Computed values

amorphous Te87Sb13 by r2SCAN+rVV10 → Young's modulus 20.522 GPa, mean coordination 2.415, mean bond length 2.880 Å, formation energy 0.086 eV/atom